| Compound | Space group | Method | a-axis electrical conductivity per relaxation time σ/τ of the undoped material at 900 K [×10¹⁸ per Ω m s] | Intrinsic c-axis conductivity normalised by the relaxation time τ at 900 K [×10¹⁸ per Ω m s] |
|---|---|---|---|---|
| tetragonal Sr4SbAsO | I4mm | r2SCAN with spin–orbit coupling | 0.0015 | 0.00027 |